Within PBE0, rhombohedral molybdenum trifluoride [R-3c] (remark: not the ground state) is found to have a volume of the conventional unit cell (hexagonal axes, 24 atoms) of 356.6 Å³. Within rev-vdW-DF2, hexagonal Tl$_{2}$TaMoS$_{4}$ [P-6m2] is found to have a conventional cell volume (Z = 1) of 174.6 Å³. Within r2SCAN+rVV10, BiMnSe2I [C2/m] is found to have a unit cell volume (Z = 4) of 547.4 Å³. Within r2SCAN, rhombohedral cadmium hafnate [R-3] is found to have a volume of the unit cell (hexagonal axes) of 394.2 Å³ and a number of formula units Z of 6. orthorhombic Ti$_{2}$NbB$_{4}$ [Immm] was studied in MS0, where its volume of the unit cell (14 atoms) equals 138.7 Å³. Within PBEsol, TaTiC [R3m] is found to have a cell volume V (hexagonal axes) of 476.2 Å³ and a number of atoms in the cell of 36. tetragonal TaTcO$_{4}$ [I4$_{1}$md] was studied in r2SCAN, where its cell volume (Z = 4) equals 272.2 Å³ and its volume per atom equals 11.34 Å³. trigonal Nb$_{6}$CN$_{2}$ [P312] was studied in vdW-DF3-opt2, where its unit cell volume (9 atoms) equals 121.7 Å³. Within BEEF-vdW, La4AsPBr4 [C2/m] is found to have a conventional cell volume (20 atoms) of 678.5 Å³ and a volume per atom of 33.93 Å³. Within PBEsol, cubic Cd$_{4}$SeS$_{3}$ [P-43m] is found to have a unit cell volume of 205.1 Å³ and a number of formula units Z of 1. Within r2SCANh, CuHg8Zn7O16 [P-1] is found to have a volume of the conventional unit cell of 418.2 Å³, a number of atoms in the cell of 32 and a volume per atom of 13.07 Å³. hexagonal Li$_{3}$Hg [P6$_{3}$/mmc] was studied in PBE, where its cell volume V (8 atoms) equals 143.3 Å³ and its volume per atom equals 17.91 Å³. orthorhombic Ca$_{2}$BiInS$_{5}$ [Cmc2$_{1}$] was studied in PBEsol, where its volume of the unit cell (36 atoms) equals 815.5 Å³. monoclinic MgAgInTe$_{3}$ [Cm] was studied in PBEsol, where its unit cell volume equals 398.1 Å³, its number of formula units Z equals 2 and its volume per atom equals 33.17 Å³. Within MACE-MPA-0 (machine-learned potential), monoclinic Co$_{2}$Pt$_{6}$Cu$_{5}$Ni$_{3}$ [C2] is found to have a cell volume (Z = 2) of 421.0 Å³. Within SevenNet-l3i5 (machine-learned potential), orthorhombic V$_{2}$WC$_{2}$ [Cmc2$_{1}$] is found to have a unit cell volume (Z = 4) of 208.3 Å³. monoclinic HgSb$_{2}$F$_{8}$ [C2/m] was studied in PBEsol, where its cell volume equals 360.7 Å³ and its number of formula units Z equals 2. Within r2SCAN, NaLi3Mo2Tc2O12 [Pn-3] is found to have a unit-cell volume of 411.6 Å³ and a number of atoms in the cell of 40. Within r2SCAN+D3(BJ), monoclinic germanium tetrafluoride [C2/c] (remark: doubtful: two programs disagree under rVV10) is found to have a unit-cell volume of 278.8 Å³ and a number of atoms in the cell of 20. Pb2MgUO6 [P2_1/c] was studied in r2SCAN, where its unit-cell volume equals 282.4 Å³, its number of formula units Z equals 2 and its volume per atom equals 14.12 Å³. Mg6SSe2Te3 [Pm] was studied in MACE-MPA-0 (machine-learned potential), where its conventional cell volume equals 358.0 Å³ and its number of atoms in the cell equals 12. Within r2SCAN, orthorhombic SrLaAuSi$_{3}$ [Fmmm] is found to have a unit cell volume of 1098 Å³ and a number of atoms in the cell of 48. monoclinic indium(III) bromide [C2/m] was studied in LDA, where its unit cell volume (Z = 4) equals 466.4 Å³ and its volume per atom equals 29.15 Å³. Within PBEsol, orthorhombic La$_{2}$ScTi [Pmm2] is found to have a unit cell volume of 105.4 Å³ and a number of formula units Z of 1.